Computed values

| crystal | space group | method | result |
|---|---|---|---|
| ZnBeCr4S8 | F-43m, cubic | r2SCAN meta-GGA | electron DOS mass mde 1.2 m₀; conduction-band effective DOS at 300 K 3.4e+19 cm^-3; splitting between the lowest CB and the next like-spin CB 0.02 eV; hole effective mass 1.5 m₀; mdh* 2.6 m₀; effective valence band density of states (300 K) 1.1e+20 cm^-3 |
| C8H16CuN8Ni | P-1, triclinic | r2SCAN+rVV10 | electron DOS mass mde 9.4 m₀; conduction-band effective DOS at 300 K 7.2e+20 cm^-3; splitting between the lowest CB and the next like-spin CB 0.67 eV; energy distance to the bottom of the conduction band of opposite spin 0.72 eV; hole effective mass 29 m₀; mdh* 12 m₀ |
| C40H32N2O4 | P-1, triclinic | r2SCAN+rVV10 | electron DOS mass mde 11 m₀; conduction-band effective DOS at 300 K 9.5e+20 cm^-3; energy difference between the first and second conduction bands 0.01 eV; hole effective mass 4.6 m₀; mdh* 6.1 m₀; effective valence band density of states (300 K) 3.8e+20 cm^-3 |
| K3Sc2MoO6 | C2/m, monoclinic | r2SCAN+U | electron DOS mass mde 3.8 m₀; conduction-band effective DOS at 300 K 1.9e+20 cm^-3; splitting between the lowest CB and the next like-spin CB 0.48 eV; hole effective mass 4.3 m₀; mdh* 9.8 m₀; effective valence band density of states (300 K) 7.7e+20 cm^-3 |
| Cu3TaTe2S2 | Cmm2, orthorhombic | r2SCAN meta-GGA | electron DOS mass mde 1.3 m₀; conduction-band effective DOS at 300 K 3.7e+19 cm^-3; energy difference between the first and second conduction bands 0.42 eV; hole effective mass 0.58 m₀; mdh* 0.63 m₀; effective valence band density of states (300 K) 1.2e+19 cm^-3 |
| CuScSnSe3 | Cmcm | r2SCAN meta-GGA | electron DOS mass mde 1.7 m₀; conduction-band effective DOS at 300 K 5.5e+19 cm^-3; energy difference between the first and second conduction bands 0.31 eV; hole effective mass 0.98 m₀; mdh* 2.7 m₀; effective valence band density of states (300 K) 1.1e+20 cm^-3 |
| Cs2LiLuAs2 | Ibam, orthorhombic | r2SCAN+rVV10 | electron DOS mass mde 0.60 m₀; conduction-band effective DOS at 300 K 1.2e+19 cm^-3; energy difference between the first and second conduction bands 0.43 eV; hole effective mass 0.97 m₀; mdh* 1.8 m₀; effective valence band density of states (300 K) 6.2e+19 cm^-3 |
| Ta2Ru3Ge2 | R3m, rhombohedral | r2SCAN meta-GGA | electron DOS mass mde 0.73 m₀; conduction-band effective DOS at 300 K 1.6e+19 cm^-3; energy difference between the first and second conduction bands 0.70 eV; hole effective mass 0.53 m₀; mdh* 1.3 m₀; effective valence band density of states (300 K) 3.7e+19 cm^-3 |
| Sn2Nb2O7 | C2/m, monoclinic | r2SCAN meta-GGA | electron DOS mass mde 2.3 m₀; conduction-band effective DOS at 300 K 9e+19 cm^-3; energy difference between the first and second conduction bands 0.08 eV; hole effective mass 0.80 m₀; mdh* 1.2 m₀; effective valence band density of states (300 K) 3.4e+19 cm^-3 |
| AgMgPO4 | P-1 | r2SCAN meta-GGA | electron DOS mass mde 0.59 m₀; conduction-band effective DOS at 300 K 1.1e+19 cm^-3; energy difference between the first and second conduction bands 1.55 eV; hole effective mass 3.5 m₀; mdh* 3.2 m₀; effective valence band density of states (300 K) 1.4e+20 cm^-3 |
| HoPaSi2O8 | I-4m2 | r2SCAN meta-GGA | electron DOS mass mde 22 m₀; conduction-band effective DOS at 300 K 2.6e+21 cm^-3; energy difference between the first and second conduction bands 0.02 eV; hole effective mass 2.7 m₀; mdh* 7.7 m₀; effective valence band density of states (300 K) 5.3e+20 cm^-3 |
| Li6WO6 | R-3, rhombohedral | r2SCAN meta-GGA | electron DOS mass mde 4.2 m₀; conduction-band effective DOS at 300 K 2.2e+20 cm^-3; energy difference between the first and second conduction bands 0.19 eV; hole effective mass 3.5 m₀; mdh* 13 m₀; effective valence band density of states (300 K) 1.2e+21 cm^-3 |
| KBaNpO4 | I4mm, tetragonal | r2SCAN meta-GGA | electron DOS mass mde 3.7 m₀; conduction-band effective DOS at 300 K 1.8e+20 cm^-3; splitting between the lowest CB and the next like-spin CB 0.06 eV; energy distance to the bottom of the conduction band of opposite spin 0.41 eV; hole effective mass 2.6 m₀; mdh* 2.6 m₀ |
| Cs2LiAmCl6 | Fm-3m | r2SCAN+rVV10 | electron DOS mass mde 3.9 m₀; conduction-band effective DOS at 300 K 1.9e+20 cm^-3; splitting between the lowest CB and the next like-spin CB 3.54 eV; energy distance to the bottom of the conduction band of opposite spin 2.58 eV; hole effective mass 7.2 m₀; mdh* 9.0 m₀ |
| Rb3La2InO6 | C2/m, monoclinic | r2SCAN meta-GGA | electron DOS mass mde 0.45 m₀; conduction-band effective DOS at 300 K 7.7e+18 cm^-3; energy difference between the first and second conduction bands 1.57 eV; hole effective mass 2.9 m₀; mdh* 9.1 m₀; effective valence band density of states (300 K) 6.9e+20 cm^-3 |
| ScPuI6 | C2/m, monoclinic | r2SCAN+rVV10 | electron DOS mass mde 16 m₀; conduction-band effective DOS at 300 K 1.7e+21 cm^-3; splitting between the lowest CB and the next like-spin CB 0.02 eV; mdh* 12 m₀; effective valence band density of states (300 K) 9.9e+20 cm^-3; VB1–VB2 splitting in the spin channel of the VBM 0.07 eV |